Calculated properties

r²SCAN run on PtIn4 (space group P4/mmm, No. 123) finished: total magnetic moment per atom = 0.00 μ_B/atom
r2SCAN+rVV10 run on Hf2Cl7 (space group C2, No. 5) finished: total magnetic moment per atom = 0.00 μ_B/atom
r²SCAN run on YNiIr4 (space group P-6m2) finished: total magnetic moment per atom = 0.00 μ_B/atom
PBE run on LiNiPtGa4 (space group P4/mmm, No. 123) finished: total magnetic moment per atom = 0.00 μ_B/atom
r²SCAN run on Pd4PtSbP (space group P4/mmm) finished: total magnetic moment per atom = 0.00 μ_B/atom
r2SCAN+rVV10 run on Th2ReN3 (space group Immm, No. 71) finished: total magnetic moment per atom = 0.00 μ_B/atom
r²SCAN run on Zr2Al (space group I4/mmm, No. 139) (remark: the magnetic order is undecided) finished: total magnetic moment per atom = 0.15 μ_B/atom
r2SCAN+rVV10 run on PbLaAgCl6 (space group P3, No. 143) finished: total magnetic moment per atom = 0.00 μ_B/atom
r²SCAN run on ZrCoSn (space group P-62m, No. 189) finished: total magnetic moment per atom = 0.00 μ_B/atom
r2SCAN+rVV10 run on Zr(OH)2F2·5H2O (space group P-1, No. 2) finished: total magnetic moment per atom = 0.00 μ_B/atom
r²SCAN run on Na2BeSiO4 (space group Pc, No. 7) finished: total magnetic moment per atom = 0.00 μ_B/atom
r²SCAN run on TlNpO3 (space group Pm-3m) finished: total magnetic moment per atom = 0.00 μ_B/atom